First-principles data

Ca₃Ag₆In₅ in #71; r2SCAN; calculated density: 6.91 g/cm^3; E_compound − E_competing phases: 19 meV atom⁻¹; cohesive energy: 2.87 eV/atom; density of states at the Fermi energy: 0.41 per eV per atom
Ti₃Tc₂Ga in #123; r2SCAN; calculated density: 7.51 g/cm^3; E_compound − E_competing phases: -16 meV atom⁻¹; cohesive energy: 5.52 eV/atom; density of states at the Fermi energy: 0.60 per eV per atom
Na₂Ir₂O₇ in #109; r2SCAN; calculated density: 6.91 g/cm^3; E_compound − E_competing phases: 132 meV atom⁻¹; cohesive energy: 4.25 eV/atom; density of states at the Fermi energy: 0.50 per eV per atom
Bi2IrO5 in C2/m; r²SCAN+rVV10; calculated density: 9.86 g/cm^3; E_compound − E_competing phases: 76 meV atom⁻¹; cohesive energy: 4.51 eV/atom; density of states at the Fermi energy: 0.07 per eV per atom
Li₃VO₄ in #31; r2SCAN; calculated density: 2.69 g/cm^3; E_compound − E_competing phases: -154 meV atom⁻¹; cohesive energy: 5.15 eV/atom
SrAl2TeSe3 in Aem2; PBEsol; calculated density: 4.367 g/cm^3; mean nearest-neighbour (NN) spacing: 2.556 Å; a: 6.295 Å; lattice parameter b: 10.99 Å; length of lattice vector c: 11.12 Å; Te–neighbour distance averaged over the 2 closest atoms: 2.617 Å
amorphous Ta60Ba20La10Si10 oxide; r²SCAN+rVV10 (remark: a learned potential made the glass); mass density (ρ): 6.82 g/cm^3
a-W–Fe–Cu–B (58 at.% W, 15 at.% Fe, 10 at.% Cu and 17 at.% B); r2SCAN (remark: a learned potential made the glass); mass density (ρ): 15.34 g/cm^3; average atomic coordination: 12.2; mean nearest-neighbour bond distance: 2.667 Å; ΔE_form: 0.239 eV/atom
KCoMn₂O₆ in #63; r²SCAN+U; calculated density: 3.77 g/cm^3; E_compound − E_competing phases: -52 meV atom⁻¹
Tm₂PdPtAs₂ in #115; PBEsol; calculated density: 10.49 g/cm^3; mean nearest-neighbour (NN) spacing: 2.718 Å; a: 4.455 Å; length of lattice vector c: 6.298 Å; average of the 4 shortest interatomic distances from the As site: 2.728 Å
CaPtGa2O5 in P21/m; r2SCAN; calculated density: 7.08 g/cm^3; E_compound − E_competing phases: 147 meV atom⁻¹; cohesive energy: 4.96 eV/atom
Th2Cu in I4/mcm; r²SCAN+rVV10; calculated density: 11.67 g/cm^3; E_compound − E_competing phases: 10 meV atom⁻¹; cohesive energy: 5.69 eV/atom; density of states at the Fermi energy: 1.07 per eV per atom
ZrFe₄P₁₂ in #204; r2SCAN; calculated density: 4.95 g/cm^3; E_compound − E_competing phases: 68 meV atom⁻¹; cohesive energy: 4.28 eV/atom; density of states at the Fermi energy: 0.07 per eV per atom
ordered Sn₀.₈₇₅Si₀.₁₂₅O₂ in #5; r²SCANh; calculated density: 6.91 g/cm^3; E_compound − E_competing phases: 86 meV atom⁻¹
non-crystalline AsSe (atomic ratio As:Se = 40:60); r²SCAN+rVV10 (remark: a learned potential made the glass); mass density (ρ): 4.39 g/cm^3
Sc6GeTe5 in C2/m; r²SCAN+rVV10; calculated density: 5.52 g/cm^3; E_compound − E_competing phases: 11 meV atom⁻¹; cohesive energy: 4.80 eV/atom; density of states at the Fermi energy: 0.61 per eV per atom